Simulation summary

## orthorhombic H₄Sn in No. 63
DFT (LDA) results
cell volume V: 198.1 Å³
number of atoms in the cell: 20
volume per atom: 9.903 Å³

## triclinic B₂NaS₆Tl in No. 1
r2SCAN+rVV10 results
unit cell volume: 202.5 Å³
number of formula units Z: 1

## triclinic Cl₄MgZn in No. 2
PET-OMat-S+D3(BJ) (machine-learned potential) results
unit cell volume: 129.9 Å³
number of formula units Z: 1
volume per atom: 21.66 Å³

## hexagonal CaCdPt in No. 189
DFT (r2SCAN) results
volume of the conventional unit cell (9 atoms): 198.3 Å³

## hexagonal Br₃La
RPBE results
unit cell volume (8 atoms): 272.7 Å³

## CsRb3P2I10 in Pmm2
PET-MAD-S 1.6 (machine-learned potential) results
unit cell volume: 731.2 Å³
number of formula units Z: 1

## tetragonal AgGeZr in No. 139
MACE-MPA-0 (machine-learned potential) results
unit-cell volume (12 atoms): 224.2 Å³

## 4H-Ge in No. 194
DFT (LDA) results
cell volume: 174.4 Å³
number of atoms in the cell: 8
volume per atom: 21.81 Å³

## U2B3C2 in Cmmm
DFT (r2SCAN) results
unit-cell volume: 167.3 Å³
number of atoms in the cell: 14
volume per atom: 11.95 Å³

## tetragonal GaIn₂Sb₃ in No. 119
DFT (LDA) results
unit-cell volume (12 atoms): 375.2 Å³
volume per atom: 31.26 Å³

## rhombohedral CsLaS₂ in No. 166
vdW-DF2 results
unit cell volume (hexagonal axes): 417.7 Å³
number of formula units Z: 3

## orthorhombic AlB₇N₄P₄ in No. 25
PBE+D3(BJ) results
unit cell volume (Z = 1): 195.9 Å³

## orthorhombic Cu₂Se₄SiZn in No. 25
r2SCAN+rVV10 results
volume of the unit cell: 168.0 Å³
number of atoms in the cell: 8
volume per atom: 21.00 Å³

## orthorhombic Ag₂SSe₂Sn in No. 36
DFT (PBEsol) results
unit-cell volume: 615.9 Å³
number of formula units Z: 4

## trigonal Ba₃SSe₂ in No. 164
DFT (PBEsol) results
conventional cell volume (6 atoms): 204.6 Å³
volume per atom: 34.11 Å³

## tetragonal CoIn₅Lu in No. 123
DFT (r2SCAN) results
cell volume: 150.4 Å³
number of formula units Z: 1

## BiScO3 in Pm-3m
DFT (PBE) results
unit cell volume: 67.74 Å³
number of atoms in the cell: 5

## L12 CrPd₃ in No. 221
DFT (r2SCAN) results
remark: not the ground state
unit-cell volume: 58.93 Å³
number of atoms in the cell: 4

## hexagonal BCo₆Ga₂ in No. 189
DFT (PBEsol) results
cell volume (9 atoms): 95.06 Å³

## Y2Si3 in Amm2
r2SCAN+rVV10 results
unit cell volume: 609.9 Å³
number of atoms in the cell: 30
volume per atom: 20.33 Å³

## chalcopyrite As₂MgSn
r2SCAN+rVV10 results
conventional cell volume (Z = 4): 437.3 Å³
volume per atom: 27.33 Å³

## triclinic BrCl₃CsZn in No. 1
DFT (r2SCAN) results
volume of the unit cell: 423.5 Å³
number of atoms in the cell: 12

## Cd2SeTe in R-3m
DFT (PBEsol) results
volume of the conventional unit cell (hexagonal axes, 12 atoms): 296.8 Å³

## trigonal In₅N₆Nb₄Zr₅ in No. 156
DFT (r2SCAN) results
unit cell volume (20 atoms): 314.4 Å³

## fcc Ir in Fm-3m
DFT (PBE) results
unit cell volume: 58.10 Å³
number of atoms in the cell: 4

## KV2O4 in Pmmn
r2SCAN+U results
cell volume V (Z = 4): 380.0 Å³

## cubic BaH₆NaRh in No. 216
DFT (r2SCAN) results
cell volume V (36 atoms): 469.8 Å³

## tetragonal Ir₂LaSc₂ in No. 139
DFT (r2SCAN) results
unit cell volume (10 atoms): 220.2 Å³
volume per atom: 22.02 Å³

## L10 AuCu
DFT (PBE) results
unit cell volume (Z = 1): 29.87 Å³

## Al3B2As5 in I-4m2
PET-MAD-S 1.6 (machine-learned potential) results
volume of the conventional unit cell (Z = 2): 379.6 Å³

## Ni3PdAg in C2/c
DFT (PBEsol) results
remark: doubtful: it relaxed to a cell whose proportions differ from the given one's by over 8%
unit cell volume: 251.1 Å³
number of atoms in the cell: 20

## rhombohedral GaIn₃O₆ in No. 146
DFT (PBEsol) results
volume of the conventional unit cell (hexagonal axes): 358.3 Å³
number of atoms in the cell: 30